Simulation summary

YHO₂ (P2₁/m, no. 11) | HSEsol | computed band gap: 5.68 eV
C₄S₆ (P2₁/c, no. 14) | r²SCAN+D3(BJ) | directional harmonic mean hole mass ⟨1/mh*⟩⁻¹: 1.887 m₀
SrOCl (C2/m) | r²SCAN+D3(BJ) (remark: doubtful: it relaxed to a cell whose proportions differ from the given one's by over 8%) | lowest zone-centre optic mode frequency (negative when imaginary): 95.94 cm⁻¹
α-Ba₂ZrF₈ | DFT (r2SCAN) | magnetization M: 0.00 μ_B/atom
Pt₂SeS (P4̄m2, no. 115) | DFT (r2SCAN) | vibrational free energy at 50 K: 38 meV atom⁻¹ | vibrational free energy at 100 K: 34 meV atom⁻¹ | vibrational free energy at 200 K: 16 meV atom⁻¹ | vibrational free energy at 298 K: -11 meV atom⁻¹ | vibrational free energy at 600 K: -138 meV atom⁻¹ | vibrational free energy at 1000 K: -364 meV atom⁻¹
PdPtSb (P4/nmm, no. 129), 121Sb Mössbauer parameters | DFT (r2SCAN) | δIS (Sb, rel. to InSb): 0.66 mm/s | quadrupole coupling eQV_zz at the Sb site: 4.72 mm/s | EFG Vzz (Sb): -10.8 ×10²¹ V/m² | EFG asymmetry (Sb): 0.00
O1-nickel dioxide, +3% uniaxial strain along [0001] | HSE06+BSE | lowest optically allowed excitonic transition energy: 2.789 eV
TaRe₂Mn (Fm3̄m, no. 225) | DFT (r2SCAN) | magnetization M: 0.56 μ_B/atom
Rb₂MnSiTe₄ (I4̄2m, no. 121) | r²SCAN+rVV10 | unsigned on-site spin magnetic moment (Mn, w/ SOC): 4.41 μ_B
La₂CI₂ (P3̄m1, no. 164), on the lattice of Y2CI2 | r²SCAN+D3(BJ) | elastic stiffness c33: 132.1 GPa | elastic stiffness c44: 27.87 GPa | VRH Poisson's ratio: 0.319
Al₅P₃As₂ (R3m, no. 160), +1.2% biaxial strain in the (0001) plane | DFT (r2SCAN) | out-of-plane strain normal to (0001): -0.581 %
B₃As₂Sb (Imm2, no. 44), +1.2% biaxial strain in the (010) plane | DFT (r2SCAN) | maximum distance from B to its first-shell neighbors: 2.280 Å | out-of-plane strain normal to (010): -0.317 %